Computed values

HSE06 run on In₃Na₄AsS₈ [R3̄m] finished: theoretical Eg = 2.17 eV